Computed values

| compound | symmetry | system | theory | theoretical Kane parameter Ep for the transition across the lowest direct bandgap [eV] |
|---|---|---|---|---|
| palladium selenite (PdSeO3) | C2/m, #12 | gap: HSE06, wavelength: 589, thickness: 500 | r²SCAN+rVV10 | 0.00 |
| Cs1 Hg1 Sc1 Se3 | P3m1, #156 | gap: HSE06, wavelength: 2000, thickness: 500 | DFT-r2SCAN | 3.21 |
| Fe1 Ni19 O20 | C2/c, #15 | gap: HSE06, wavelength: 589, thickness: 500 | r²SCAN+U | 0.00 |
| P4 Se2 Si1 | P-1, #2 | - | DFT-r2SCAN | 1.83 |
| As1 Ga5 Te4 | R3m, #160 | - | DFT-r2SCAN | 2.92 |